Calculated properties

compound; space group; case; functional; remark; result
rhombohedral SrCa8As6; No. 148; La_Ca, Wyckoff position 6c at (0, 0, 0.33); r2SCAN+rVV10 with HSE06 band edges; further charges may be stable; "unpaired electron count at charge +1 0.00; unpaired electron count at charge 0 1"
monoclinic SrAl2GeO6; No. 15; Ni_Al; r2SCAN with HSE06 band edges; -; "unpaired electron count at charge +1 4; unpaired electron count at charge 0 3; unpaired electron count at charge -1 2"
monoclinic Ba2Mg3F10; No. 12; Li_Mg, crystallographic site 4i, (x, y, z) = (0.32, 0, 0.98); r2SCAN with HSE06 band edges; further charges may be stable; "unpaired electron count at charge 0 1; unpaired electron count at charge -1 0.00"
monoclinic In2Se2S; No. 12; Mg_In, crystallographic site 4i, (x, y, z) = (0.34, 0, -0.0); r2SCAN+rVV10 with HSE06 band edges; "further charges may be stable; The perfect crystal gains by a distortion that a defect or a carrier set off in another calculation, so it is probably unstable at 0 K, and these numbers are for the undistorted form"; "unpaired electron count at charge +3 0.00; unpaired electron count at charge 0 1; unpaired electron count at charge -1 0.00"
triclinic magnesium pyrovanadate; No. 2; F_O, crystallographic site 2i, (x, y, z) = (0.13, 0.46, 0.79); r2SCAN with HSE06 band edges; -; "unpaired electron count at charge +1 0.00; unpaired electron count at charge 0 1; unpaired electron count at charge -1 0.00"
H-type lanthanum disilicate; -; Al_Si, crystallographic site 2i, (x, y, z) = (0.16, 0.19, 0.41); r2SCAN with HSE06 band edges; -; "unpaired electron count at charge +1 0.00; unpaired electron count at charge 0 1; unpaired electron count at charge -1 0.00"
trigonal Bi2In4S9; No. 165; S_Bi; r2SCAN with HSE06 band edges; -; "unpaired electron count at charge +1 0.00; unpaired electron count at charge 0 1; unpaired electron count at charge -1 0.00; unpaired electron count at charge -3 0.00"
monoclinic CsSm(CO3)2; No. 15; N_O, frac. coords [0.09, 0.38, 0.1], Wyckoff symbol 8f; r2SCAN with HSE06 band edges; -; "unpaired electron count at charge 0 1; unpaired electron count at charge -1 0.00"
tetragonal PZT 25/75; No. 107; N_O, crystallographic site 8d, x/a = 0.25, y/b = 0, z/c = 0.82; r2SCAN with HSE06 band edges; -; "unpaired electron count at charge +1 2; unpaired electron count at charge 0 1; unpaired electron count at charge -1 0.00"
Mg2(SeO3)F2; Pnma; S on F's site; r2SCAN with HSE06 band edges; -; "unpaired electron count at charge +3 0.00; unpaired electron count at charge +2 1; unpaired electron count at charge +1 0.00; unpaired electron count at charge 0 1; unpaired electron count at charge -1 0.00"
monoclinic AsSF; No. 11; N_S; r2SCAN+rVV10 with HSE06 band edges; further charges may be stable; "unpaired electron count at charge 0 1; unpaired electron count at charge -1 0.00"
tetragonal beryllium oxide; No. 136; C_O; r2SCAN with HSE06 band edges; -; "unpaired electron count at charge +4 0.00; unpaired electron count at charge +2 0.00; unpaired electron count at charge +1 3; unpaired electron count at charge 0 2; unpaired electron count at charge -1 1; unpaired electron count at charge -2 0.00"
zinc-blende indium arsenide; No. 216; P_In; r2SCAN+rVV10 with HSE06 band edges; further charges may be stable; "unpaired electron count at charge +2 0.00; unpaired electron count at charge +1 1"
rhombohedral ZnAlPSe; No. 160; Fe_Zn; r2SCAN with HSE06 band edges; further charges may be stable; "unpaired electron count at charge +1 5; unpaired electron count at charge 0 4; unpaired electron count at charge -1 3"
rhombohedral AuOF; No. 148; Li_i; r2SCAN with HSE06 band edges; further charges may be stable; "unpaired electron count at charge +1 0.00; unpaired electron count at charge 0 1"
monoclinic gallium niobate; No. 12; Cl_O, crystallographic site 4i, (x, y, z) = (0.14, 0, 0.02); r2SCAN with HSE06 band edges; further charges may be stable; "unpaired electron count at charge +1 0.00; unpaired electron count at charge 0 1"
triclinic RuSi4P4; No. 1; Vac_Ru; r2SCAN with HSE06 band edges; -; "unpaired electron count at charge 0 0.00; unpaired electron count at charge -1 1; unpaired electron count at charge -2 0.00"
Ba2GaNbO6; Fm-3m; V on Nb's site; r2SCAN with HSE06 band edges; further charges may be stable; "unpaired electron count at charge +2 0.00; unpaired electron count at charge 0 0.00; unpaired electron count at charge -1 1; unpaired electron count at charge -2 2; unpaired electron count at charge -3 3"
thortveitite (Sc2Si2O7); C2/m; Mg on Sc's site; r2SCAN with HSE06 band edges; further charges may be stable; "unpaired electron count at charge 0 1; unpaired electron count at charge -1 0.00"
orthorhombic Sr2ScGaS5; No. 36; Sr_Sc; r2SCAN with HSE06 band edges; further charges may be stable; "unpaired electron count at charge 0 1; unpaired electron count at charge -1 0.00"
rhombohedral MgAl2TiO6; No. 146; Nb_Ti; r2SCAN with HSE06 band edges; further charges may be stable; "unpaired electron count at charge +1 0.00; unpaired electron count at charge 0 1"
rhombohedral KZn4P3; No. 166; Ni_Zn, Wyckoff position 6c at (0, 0, 0.2); r2SCAN with HSE06 band edges; -; "unpaired electron count at charge 0 2; unpaired electron count at charge -1 1; unpaired electron count at charge -2 0.00"
monoclinic LiTa3O8; No. 15; Ti_Ta, frac. coords [0.24, 0.09, 0.75], Wyckoff symbol 8f; r2SCAN with HSE06 band edges; -; "unpaired electron count at charge +2 1; unpaired electron count at charge +1 0.00; unpaired electron count at charge -1 0.00; unpaired electron count at charge -2 1"
orthorhombic KNaTe; No. 62; Vac_K; r2SCAN+rVV10 with HSE06 band edges; further charges may be stable; "unpaired electron count at charge 0 1; unpaired electron count at charge -1 0.00"
monoclinic C7H6Cl2N4; No. 14; Vac_Cl, Wyckoff position 4e at (0.21, 0.54, 0.84); r2SCAN+rVV10 with HSE06 band edges; -; "unpaired electron count at charge +1 0.00; unpaired electron count at charge 0 1; unpaired electron count at charge -1 0.00"
Ba2YGaTe5; Cmc21; Ba on Y's site; r2SCAN+rVV10 with HSE06 band edges; further charges may be stable; "unpaired electron count at charge 0 1; unpaired electron count at charge -1 0.00"
ZrOS; P213; Cl on O's site; r2SCAN with HSE06 band edges; -; "unpaired electron count at charge +1 0.00; unpaired electron count at charge 0 1"
tetragonal Ga2TeS2; No. 109; F_Te; r2SCAN+rVV10 with HSE06 band edges; -; "unpaired electron count at charge +1 0.00; unpaired electron count at charge 0 1; unpaired electron count at charge -1 0.00"
tetragonal Cu2BeSiS4; No. 121; Vac_S; r2SCAN with HSE06 band edges; -; "unpaired electron count at charge +2 0.00; unpaired electron count at charge 0 0.00; unpaired electron count at charge -1 1; unpaired electron count at charge -2 0.00"
BaSi2O2N2; Pbcn; K on Ba's site; r2SCAN with HSE06 band edges; further charges may be stable; "unpaired electron count at charge 0 1; unpaired electron count at charge -1 0.00"
monoclinic Sr2MgTeO6; No. 12; Al_Mg; r2SCAN with HSE06 band edges; -; "unpaired electron count at charge +1 0.00; unpaired electron count at charge 0 1; unpaired electron count at charge -1 0.00"
tetragonal Ta4Co5As5; No. 82; Vac_Co, Wyckoff position 8g (0.11, 0.71, 0.49); r2SCAN with HSE06 band edges; -; "unpaired electron count at charge +1 0.00; unpaired electron count at charge 0 1"